Simulation summary

monoclinic CoCr3Te8 (#12) / r²SCAN+rVV10 / energy above hull: 47 meV/atom / cohesive energy: 3.31 eV/atom / states at Fermi level: 0.48 per eV per atom / unenhanced Sommerfeld coefficient: 13.6 mJ/(mol K²) / density: 6.79 g/cm³ / formation energy with spin-orbit coupling: -0.293 eV/atom